Computed values

Ti2GaGe3 (titanium gallium germanide) (Amm2, #38)
functional: r2SCAN
volume: 15.9 Å³ per atom

amorphous 58.7Ta2O5–41.3TiO2 (mol%)
functional: r²SCAN+rVV10
remark: a learned potential made the glass
Cahill-Pohl minimum thermal conductivity at 300 K: 0.83 W/(m K)
Cahill-Pohl minimum thermal conductivity at high temperature: 0.90 W/(m K)
longitudinal speed of sound: 4.36 km/s
transverse speed of sound: 2.34 km/s

Ca2RhZn2 intermetallic (Immm, #71)
functional: r2SCAN
plasma frequency: 4.38 eV
rms Fermi velocity: 5.88 ×10⁵ m/s
resistivity times mean free path: 16.1 ×10⁻¹⁶ Ω m²
lowest plasma frequency: 3.27 eV
highest plasma frequency: 5.67 eV
resistivity times mean free path along best axis: 10.3 ×10⁻¹⁶ Ω m²

K3Ge(OH)S3·H2O (P-1, #2), N(O), chemical potentials from equilibrium with the compound's decomposition products, position 2i, (x, y, z) = (0.46, 0.51, 0.21)
functional: r²SCAN with HSE06 band edges
formation energy with Fermi level at valence band top (charge +1): 0.86 eV
formation energy with Fermi level at valence band top (charge 0): 2.83 eV
formation energy with Fermi level at valence band top (charge -1): 4.41 eV

BiSnBS4 (P21), electrons
functional: HSE06 + spin-orbit coupling
highest power factor over relaxation time (300 K): 17 ×10¹⁰ W/(m K² s)
highest power factor over relaxation time (600 K): 33 ×10¹⁰ W/(m K² s)
highest power factor over relaxation time (900 K): 40 ×10¹⁰ W/(m K² s)

Ta3Ru5 intermetallic (Cmmm, #65)
functional: r2SCAN
mean Bader basin volume (Ta): 12.7 Å³
mean Bader basin volume (Ru): 16.6 Å³

α-Zn2V2O7 (C2/c), interstitial Zn
functional: r²SCAN with HSE06 band edges
remark: further charges may be stable
zero phonon line (hole capture at charge +1): 2.76 eV
relaxation energy (hole capture at charge +1): 0.67 eV
mean phonon energy (hole capture at charge +1): 91 meV
lower bound on the Huang Rhys factor (hole capture at charge +1): 7.3
classical barrier to nonradiative capture (hole capture at charge +1): 1.64 eV
emission peak if radiative (hole capture at charge +1): 2.09 eV

Ni2PtGa3 intermetallic (P2_12_12_1, #19), (101) surface plane, non-spin-polarized
functional: r2SCAN
work function: 4.68 eV

ErOs2Si2 (erbium osmium silicide) (I4/mmm, #139)
functional: r2SCAN
resistivity rise at 300 K: 0.37 % per K
resistivity at 77 K: 3.1 μΩ cm
resistivity of 8nm wire along best of three axes at 300 K: 24 μΩ cm
current weighted mean free path at 300 K: 6.9 nm
Drude lifetime at 300 K: 11 fs
electronic thermal conductivity by Wiedemann Franz at 300 K: 40 W/(m K)

AlGaSSe2 (Imm2), 1 + 1 superlattice
functional: PBEsol
onset of strong absorption (10 per μm): 3.230 eV
reflectance at 589 nm: 22.16 %
refractive index at 589 nm: 2.770
extinction coefficient at 589 nm: 0.146
refractive index at 193 nm: 1.993
extinction coefficient at 193 nm: 2.223

YCuTeS (P2_1/c, #14), V(S)
functional: r²SCAN with HSE06 band edges
remark: further charges may be stable
zero phonon line (hole capture at charge +1): 0.61 eV
relaxation energy (hole capture at charge +1): 0.38 eV
mean phonon energy (hole capture at charge +1): 14 meV
lower bound on the Huang Rhys factor (hole capture at charge +1): 27.1
classical barrier to nonradiative capture (hole capture at charge +1): 0.03 eV

BaGa(BO3)F2 (P6_3/m, #176), for T = 300 K
functional: r2SCAN
lattice thermal conductivity within one 100 nm grain (a): 2.0 W/(m K)
lattice thermal conductivity within one 100 nm grain (b): 2.0 W/(m K)
lattice thermal conductivity within one 100 nm grain (c): 1.8 W/(m K)

rhombohedral lanthanum gallate, P = 10 GPa
functional: PBEsol
remark: without LO-TO splitting
highest zone-center phonon frequency: 761 cm⁻¹

CuPtPS2 (Cmc2_1, #36), for T = 600 K
functional: r2SCAN
lattice thermal conductivity: 6.8 W/(m K)
isotopically pure lattice thermal conductivity: 6.8 W/(m K)
lattice thermal conductivity in 100 nm grains: 3.8 W/(m K)
lattice thermal diffusivity: 2.8 mm²/s
isochoric heat capacity: 2.41 MJ/(m³ K)
heat capacity weighted anharmonic linewidth percent of frequency: 1.8

ordered Sn0.75Ge0.25O2 (Immm, #71), Sb(Sn), site at 0 0 0, multiplicity 2, Wyckoff letter a
functional: r²SCAN with HSE06 band edges
remark: further charges may be stable
transition level above valence band (+1/0): 2.85 eV
transition level below conduction band (+1/0): 0.02 eV

Ba4AgAu2 (Pnma)
functional: r2SCAN
states at the Fermi level per eV per atom of its element (Ba 5d): 0.64
states at the Fermi level per eV per atom of its element (Ag 4d): 0.012
states at the Fermi level per eV per atom of its element (Au 5d): 0.018